Computed values

Task: estimate the r2SCAN meta-GGA result for Li2Mg6Al (Fmmm).
Answer: unit-cell volume (Z = 4) 735.8 Å³

Q: What does r2SCAN meta-GGA give for LaAsOSe2 (P21/m)?
A: The unit-cell volume (10 atoms) is 236.3 Å³ and the volume per atom is 23.63 Å³.

Task: estimate the r2SCAN+D4 result for triclinic (H3O)HPCl3 (P1, #1).
Answer: unit-cell volume (9 atoms) 158.0 Å³

Q: What does MACE-MPA-0 (machine-learned potential) give for rhombohedral MgZnO2 (R3m, #160)?
A: The unit-cell volume (hexagonal axes, 24 atoms) is 295.7 Å³.

Q: What does SevenNet-0 (machine-learned potential) give for rhombohedral SrRhF6 (R-3m, #166)?
A: The unit-cell volume (hexagonal axes, Z = 3) is 330.7 Å³.

Task: estimate the r2SCAN+U result for ZrV2O7 (Pa-3).
Answer: unit-cell volume (40 atoms) 708.8 Å³

Task: estimate the r2SCAN+SOC result for orthorhombic Cs2Pb2I4ClBr (Amm2, #38).
Answer: unit-cell volume 903.5 Å³ and number of formula units Z 2

Task: estimate the DFT-LDA result for orthorhombic GaB3N2As2 (Pmm2, #25).
Answer: unit-cell volume 105.7 Å³ and number of atoms in the cell 8

Task: estimate the DFT (PBEsol) result for trigonal CdHg2Zn3S6 (P3m1, #156).
Answer: unit-cell volume (12 atoms) 264.5 Å³

Task: estimate the r2SCAN meta-GGA result for SnGeS2 (P4/mmm).
Answer: unit-cell volume 88.55 Å³ and number of formula units Z 1

Q: What does DFT (PBEsol) give for rhombohedral yttrium scandate (R3c, #161)?
A: The unit-cell volume (hexagonal axes, Z = 6) is 380.0 Å³.

Q: What does r2SCAN+D4 give for Y3Bi4O8Br5 (P4mm)?
A: The unit-cell volume (20 atoms) is 377.0 Å³.

Task: estimate the r2SCAN meta-GGA result for tetragonal Ge5C3 (I-42m, #121).
Answer: unit-cell volume (Z = 2) 228.3 Å³

Task: estimate the optPBE-vdW result for triclinic Hf12TeS3 (P1, #1).
Answer: unit-cell volume (16 atoms) 321.6 Å³

Task: estimate the r2SCAN meta-GGA result for Ba3TeO4Br2 (Amm2).
Answer: unit-cell volume 486.6 Å³, number of atoms in the cell 20 and volume per atom 24.33 Å³

Q: What does DFT (PBE) give for Cd5S3Se2 (R3m)?
A: The unit-cell volume (hexagonal axes) is 826.2 Å³ and the number of atoms in the cell is 30.

Task: estimate the HSE06 hybrid DFT result for orthorhombic YScN2 (Cmmm, #65).
Answer: unit-cell volume (24 atoms) 311.6 Å³

Task: estimate the DFT (PBEsol) result for orthorhombic MgAlIn2 (F222, #22).
Answer: unit-cell volume (Z = 4) 348.3 Å³ and volume per atom 21.77 Å³

Task: estimate the DFT (PBEsol) result for orthorhombic Hf3MoCN3 (Amm2, #38).
Answer: unit-cell volume (16 atoms) 179.6 Å³

Task: estimate the PET-OMat-S (machine-learned potential) result for 4H-silicon carbide.
Answer: unit-cell volume (8 atoms) 83.93 Å³

Task: estimate the PET-OMat-S+D3(BJ) (machine-learned potential) result for Sb2Te3 (R-3m).
Answer: unit-cell volume (hexagonal axes) 479.0 Å³ and number of atoms in the cell 15

Q: What does SevenNet-0 (machine-learned potential) give for cubic perovskite SrTaO3 (Pm-3m, #221)?
A: The unit-cell volume (Z = 1) is 67.33 Å³ and the volume per atom is 13.47 Å³.

Task: estimate the HSE06 hybrid DFT result for rhombohedral Cr3Bi2 (R-3m, #166).
Answer: unit-cell volume (hexagonal axes) 543.0 Å³, number of formula units Z 6 and volume per atom 18.10 Å³

Q: What does SevenNet-0 (machine-learned potential) give for tetragonal Ba2Pb6Se5S3 (I4/mmm, #139)?
A: The unit-cell volume is 986.5 Å³ and the number of atoms in the cell is 32.